We ran DFT-r2SCAN on V₆InGa (Pm3̄, #200) and found that its density of states at the Fermi energy is 0.66 per eV per atom.
When Ta5Mn6Al (Immm) is calculated with DFT-r2SCAN, the density of states at the Fermi energy is 0.60 per eV per atom.
When PaUS4 (I41/amd) is calculated with DFT-r2SCAN, the density of states at the Fermi energy is 0.57 per eV per atom.
We ran DFT-r2SCAN on Rh₂Ga₁₃ (P1̄, #2) and found that its density of states at the Fermi energy is 0.23 per eV per atom.
When Zr₃N₂ (Immm, #71) is calculated with DFT-r2SCAN, the density of states at the Fermi energy is 0.39 per eV per atom.
When Hg₅TeSe₄ (P3m1, #156) is calculated with r2SCAN+rVV10, the density of states at the Fermi energy is 0.028 per eV per atom.
We ran DFT-r2SCAN on La₂RhAg (R3m, #160) and found that its density of states at the Fermi energy is 0.48 per eV per atom.
We ran DFT-r2SCAN on La₅PtZn₂ (Pbam, #55) and found that its density of states at the Fermi energy is 0.90 per eV per atom.
When Pd₂CuSb (Fm3̄m, #225) is calculated with DFT-r2SCAN, the density of states at the Fermi energy is 0.52 per eV per atom.
We ran DFT-r2SCAN on Ca₂In₇Sn₂ (C2/m, #12) and found that its density of states at the Fermi energy is 0.42 per eV per atom.
We ran DFT-r2SCAN on La₃Zn₂ (P4/mmm, #123) and found that its density of states at the Fermi energy is 0.94 per eV per atom.
We ran DFT-r2SCAN on BaCuZnSi₂ (I4̄m2, #119) and found that its density of states at the Fermi energy is 0.31 per eV per atom.
We ran r2SCAN+rVV10 on Sc₄Bi₃Te (Cmmm, #65) and found that its density of states at the Fermi energy is 0.31 per eV per atom.
When Sc₄Mg₅Zr₄ (I4/m, #87) is calculated with DFT-r2SCAN, the density of states at the Fermi energy is 0.86 per eV per atom.
When CuPd2S4 (Cmmm) is calculated with DFT-r2SCAN, the density of states at the Fermi energy is 0.18 per eV per atom.
When Ti₄C₃As (P6₃/mmc, #194) is calculated with DFT-r2SCAN, the density of states at the Fermi energy is 0.46 per eV per atom.
We ran DFT-r2SCAN on RuCuAl2 (Cmme) and found that its density of states at the Fermi energy is 0.50 per eV per atom.
We ran DFT-r2SCAN on NbPd₄In (C2/m, #12) and found that its density of states at the Fermi energy is 0.49 per eV per atom.
When TaRu2Rh (P4/mmm) is calculated with DFT-r2SCAN, the density of states at the Fermi energy is 0.93 per eV per atom.
We ran DFT-r2SCAN on NiIr₃B₃ (R3̄, #148) and found that its density of states at the Fermi energy is 0.38 per eV per atom.
We ran DFT-r2SCAN on YAlSn₂ (P4/mmm, #123) and found that its density of states at the Fermi energy is 0.40 per eV per atom.
We ran DFT-r2SCAN on BaMgZn₂Al (I4̄m2, #119) and found that its density of states at the Fermi energy is 0.44 per eV per atom.
We ran DFT-r2SCAN on Sr₂ScZrO₆ (P2₁/c, #14) and found that its density of states at the Fermi energy is 0.62 per eV per atom.
We ran r2SCAN+rVV10 on CdBi₂ (I4/mmm, #139) and found that its density of states at the Fermi energy is 0.44 per eV per atom.